{"formula": "copper germanide (CuGe)", "sg": "#194", "xc": "GGA-PBEsol", "formation enthalpy [eV/atom]": 0.0}
{"formula": "Ni8P2S", "sg": "#12", "xc": "r²SCAN", "formation enthalpy [eV/atom]": -0.3}
{"formula": "Os-Co-Sn compound OsCoSn4", "sg": "#97", "xc": "HSE", "remark": "doubtful: it includes the strain energy of another functional's geometry", "formation enthalpy [eV/atom]": 0.1}
{"formula": "Ba4Bi2Se", "sg": "I4/mmm", "xc": "r²SCAN", "formation enthalpy [eV/atom]": -1.4}